Calculated properties

Q: What does HSE06+BSE give for PNF2 (space group Cmc2_1)?
A: The binding energy of the lowest direct exciton is 2.337 eV, the energy of the lowest bright exciton is 5.386 eV and the refractive index at 589 nm with excitons is 1.603.
In experiments on PNF2 (P21/c), the refractive index is 1.463 (at 589 nm, greatest principal value, 293 K).

Task: estimate the PBEsol+DMFT result for Mn2SnO4 (space group Cmmm).
Answer: largest lasting moment of a d shell in the paramagnet 4.863 μB and largest instantaneous moment of a d shell 4.877 μB

Task: estimate the r2SCAN+rVV10 result for a film of TiAl (101) on Ba5Nb4O15 (0001).
Answer: shortest distance across 1.89 Å and interface dipole 2.09 eV

Task: estimate the r2SCAN meta-GGA result for Ti3Ir2PdZnIn2 (space group Amm2).
Answer: volume 16 Å³/atom

Task: estimate the MEAM (force field) result for CoPt3 (space group C2/m) (+2.4% biaxial strain in the (001) plane).
Answer: lowest optical phonon at the zone centre (negative if imaginary) 99.91 cm⁻¹

Task: estimate the HSE06 hybrid DFT result for an As_{Al} center in CuPt-ordered GaAlAs2 (space group R3m).
Answer: transition level above valence band (+2/+1) 0.66 eV, transition level below conduction band (+2/+1) 1.05 eV, transition level above valence band (+1/0) 1.05 eV and transition level below conduction band (+1/0) 0.67 eV

Task: estimate the r2SCAN meta-GGA result for Y3O (space group P6_322) (remark: with most of the surface rearranged).
Answer: mean surface energy of the equilibrium shape 0.96 J/m², flatness of the equilibrium shape 1, elongation of the equilibrium shape 1.11, sphericity of the equilibrium shape 0.95 and formation energy of a 5 nm particle -1.341 eV per atom

Task: estimate the r2SCAN meta-GGA result for ScRuB4 (space group Cmmm).
Answer: plasma frequency 3.61 eV, rms Fermi velocity 4.93 ×10⁵ m/s, resistivity times mean free path 20.6 ×10⁻¹⁶ Ω m², lowest plasma frequency 2.99 eV, highest plasma frequency 4.44 eV and resistivity times mean free path along best axis 13.8 ×10⁻¹⁶ Ω m²

Q: What does r2SCAN+U give for columbite-(Mn) (MnNb2O6)?
A: The density is 5.26 g/cm³ and the energy above competing phases is -59 meV/atom.
As measured, it has a density of 5.27 g/cm³ (columbite, X-ray density).

Q: What does r2SCAN meta-GGA give for the Mn2Ni8Ga4AlSi(11-20) surface (space group R-3m)?
A: The surface energy is 1.5 J/m2.

Task: estimate the r2SCAN meta-GGA result for YTiTaO6 (space group P21/c).
Answer: electrons per atom (filled shells, Y 4d) 1.1, band centre from the valence band top (filled shells, Y 4d) -2.65 eV, electrons per atom (filled shells, Ti 3d) 1.9, band centre from the valence band top (filled shells, Ti 3d) -2.74 eV, electrons per atom (filled shells, Ta 5d) 2.3 and band centre from the valence band top (filled shells, Ta 5d) -3.58 eV

Task: estimate the r2SCAN+rVV10 result for CrVSe4 (space group P-6m2).
Answer: electron density of states mass 3.4 m_e, effective density of conduction states at 300 K 1.5e+20 per cm³, distance to the next conduction band of its spin 0.00 eV, distance to the conduction bottom of the other spin 0.01 eV, hole mass 1.6 m_e and hole density of states mass 1.1 m_e

Task: estimate the r2SCAN meta-GGA result for the Y3PtZn3Si2(10-10) surface (space group P-62m) (thickness t = 11.7 Å).
Answer: mean distance to the nearest neighbour 2.685 Å, distance between the film's outermost nuclei 10.72 Å and shortest distance between two atoms 2.592 Å

Task: estimate the HSE06 hybrid DFT result for BeP2 (space group P2_1/c).
Answer: theoretical band gap 1.7 eV

Task: estimate the r2SCAN meta-GGA result for VCo2Zn (space group Fm-3m).
Answer: formation energy -0.1 eV/atom

Q: What does r2SCAN+rVV10 give for Tl2NbO3F (space group I4mm)?
A: The energy above hull is 0.0 meV/atom, the cohesive energy is 5.22 eV/atom, the density is 8.15 g/cm³ and the formation energy with spin-orbit coupling is -2.182 eV/atom.

Q: What does r2SCAN meta-GGA give for Ti6O (space group P-31c)?
A: The theoretical band gap is 0.0 eV.

Task: estimate the r2SCAN meta-GGA result for Nb3VS6 (space group P6_322).
Answer: electrons per atom (filled shells, Nb 4d) 4.2, electrons per atom (filled shells, V 3d) 3.8, band centre from the Fermi level (filled shells, V 3d) -2.66 eV, electrons per atom (filled shells, S 3p) 4.5 and band centre from the Fermi level (filled shells, S 3p) -4.59 eV

Task: estimate the r2SCAN meta-GGA result for Y5Pd2Au (space group I4/mcm).
Answer: net spin moment (with spin-orbit coupling) 0.58 μB per formula unit

Task: estimate the r2SCAN meta-GGA result for BaPdS (space group Cmcm).
Answer: density 5.97 g/cm³, energy above competing phases 176 meV/atom and cohesive energy 4.46 eV/atom

Q: What does r2SCAN meta-GGA give for BaSr7Ti8O24 (space group Pm-3m)?
A: The energy above hull is 3 meV/atom, the cohesive energy is 6.45 eV/atom and the density is 5.24 g/cm³.

Q: What does r2SCAN shifted to the HSE06 gap + SOC give for half-Heusler LuNiBi?
A: The direct absorption at 589 nm is 42 per μm and the efficiency of an ideal solar cell 0.5 μm thick by direct absorption is 0.3 %.

Q: What does r2SCAN meta-GGA give for NbO (space group Pm-3m)?
A: The vibrational free energy (50 K) is 60 meV/atom, the vibrational free energy (100 K) is 59 meV/atom, the vibrational free energy (200 K) is 50 meV/atom, the vibrational free energy (298 K) is 33 meV/atom, the vibrational free energy (600 K) is -57 meV/atom and the vibrational free energy (1000 K) is -232 meV/atom.

Task: estimate the HSE06 hybrid DFT result for SrBi2InO6 (space group R3).
Answer: theoretical band gap 0.0 eV